Computed values

With DFT-r2SCAN, we obtain for KTmAgO2 (P21/m) (remark: 4f moments left out) a magnetization M of 0.00 Bohr magnetons per atom.